Computed values

Formula & Space group & Method & Result \\
\hline
CaMg5 & P6/mmm & DFT-r2SCAN & volume-normalized absorption cross section of a small nanosphere in water (400–700 nm) 13 μm²/μm³; volume-normalized absorption cross section of a small nanosphere in water (700–1350 nm) 3.4 μm²/μm³ \\
FeB4/AlGaN2(0001) stack & - & DFT-r2SCAN & interfacial energy 1.65 J/m2 \\
Ga6As5Sb & Pmm2, no. 25 & DFT-r2SCAN & V/N 23.7 A^3/atom \\
CaZnO2 & P-4m2, no. 115 & DFT-PBEsol & directionally averaged hole effective mass (harmonic mean) 3.174 m0 \\